Calculated properties

Q: What does r²SCAN give for Mg13Ga3 (space group Amm2, orthorhombic)?
A: The interband ε2 (0.5 eV) is 220, the interband ε2 (0.75 eV) is 118, the interband ε2 (1 eV) is 84, the interband ε2 (1.25 eV) is 55, the interband ε2 (1.5 eV) is 36 and the interband ε2 (2 eV) is 16.

Task: estimate the r²SCAN result for Zr3Pd2PtAl3 (space group P-62m).
Answer: interband ε2 (3 eV) 13 and interband ε2 (5 eV) 12